First-principles data

r2SCAN meta-GGA predicts that rhombohedral Zn6P5 in R-3c, #167 has a permittivity at 633 nm (ε1) of 12 and a permittivity at 633 nm (ε2) of 1.6.